Simulation summary

GdPdSb (#216)
functional: WC
magnetization M: 2.33 Bohr magnetons per atom

CsTl2WCl8 (P2/m)
functional: r2SCAN+U+rVV10
magnetization M: 0.00 Bohr magnetons per atom